- ordered Cs₀.₅Li₀.₅F in P4/nmm: r2SCAN+rVV10 unit-cell volume (8 atoms) 130.5 Å³, volume per atom 16.31 Å³
- AlC₂MgV₄ in P6̄m2: HSE06 unit cell volume (Z = 1) 98.20 Å³
- Co₄Sn₅ in P2₁/m: r2SCAN volume of the conventional unit cell 320.9 Å³, number of formula units Z 2
- perovskite-type NbO₃Rb in Amm2: PBEsol volume of the conventional unit cell (Z = 2) 134.4 Å³
- N₂VZn in Pna2₁: r2SCAN cell volume 183.7 Å³, number of formula units Z 4
- Ir₂NbSb₂Y in Pmn2₁: PET-MAD-S 1.6+D3(BJ) (machine-learned potential) unit cell volume 256.3 Å³, number of formula units Z 2, volume per atom 21.36 Å³
- Ag3Zn2F8 in C2/m: PBEsol unit-cell volume (Z = 2) 374.2 Å³
- Ba2ZnUO6 in Fm-3m: r2SCAN conventional cell volume (40 atoms) 592.4 Å³
- CSi₇ in Pm: r2SCAN conventional cell volume 138.4 Å³, number of formula units Z 1
- Cl₃P in P6₃: LDA volume of the unit cell 202.2 Å³, number of atoms in the cell 8, volume per atom 25.27 Å³
- Co₂CuSn in Fm3̄m: r2SCAN+rVV10 volume of the conventional unit cell (Z = 4) 201.2 Å³, volume per atom 12.57 Å³
- LaZn4Si3 in P4/mmm: PBEsol unit-cell volume (8 atoms) 139.6 Å³
- NNb in Fm3̄m: r2SCAN unit cell volume 85.80 Å³, number of atoms in the cell 8
- F₆MnNi in R3̄: MACE-MPA-0 (machine-learned potential) volume of the unit cell (hexagonal axes, 24 atoms) 293.5 Å³
- Ag₃Mo₂Ru₃ in Amm2: MACE-MPA-0 (machine-learned potential) unit cell volume (16 atoms) 250.8 Å³
- SrCoInF7 in C2/c: PBE+U volume of the unit cell 552.8 Å³, number of formula units Z 4
- CaCu4Zn2 in I4/mmm: N12 cell volume V (14 atoms) 205.6 Å³
- C₆HfSi₄Ti in Cm: PBEsol volume of the conventional unit cell 277.7 Å³, number of formula units Z 2
- L12 TiIr3 in Pm-3m: BEEF-vdW cell volume (Z = 1) 58.56 Å³
- Cl₄I₂Rb₂Se in I4/m: r2SCAN+rVV10 conventional cell volume 576.9 Å³, number of formula units Z 2
- Al₂YZn₂ in I4/mmm: PBEsol conventional cell volume 178.4 Å³, number of formula units Z 2
- GaTa in Cmcm: HSE06 unit cell volume (Z = 4) 129.9 Å³, volume per atom 16.23 Å³
- cubic perovskite NbO₃Sr in Pm3̄m: PBEsol cell volume V (Z = 1) 64.87 Å³
- Pt7Au in Fm-3m: r2SCAN+SOC unit-cell volume (Z = 4) 497.1 Å³
- As₂MgSn in P4̄m2: HSE06+D3 volume of the conventional unit cell 105.4 Å³, number of atoms in the cell 4
- CoCuO₄Pd₂ in P2/m: r2SCAN unit cell volume 85.20 Å³, number of atoms in the cell 8
- CaSiSr in P6̄2m: r2SCAN unit-cell volume 273.1 Å³, number of atoms in the cell 9
- Hf₃Se₈Si in C2/m: PET-MAD-S 1.6 (machine-learned potential) conventional cell volume 577.8 Å³, number of atoms in the cell 24
- CdHg₂SSeTe in Imm2: PBEsol (remark: doubtful: it relaxed to a cell whose proportions differ from the given one's by over 8%) volume of the unit cell (Z = 2) 351.6 Å³
- O₆SnSr₂Ti in P4/mcc: rigid-ion Morse (force field) cell volume V 255.0 Å³, number of atoms in the cell 20
- HfO₆PbSr₂ in Fm3̄m: r2SCAN cell volume V (40 atoms) 579.5 Å³, volume per atom 14.49 Å³
- CdHgZnS3 in P3m1: PET-OMat-S (machine-learned potential) volume of the conventional unit cell (6 atoms) 146.1 Å³